Calculated properties

r2SCAN run on Au2Mn3Y (P6/mmm, no. 191) (remark: the magnetic order is undecided) finished: net magnetization = 0.68 μ_B/atom
r2SCAN run on CaNi4Ir (Cmmm) finished: net magnetization = 0.41 μ_B/atom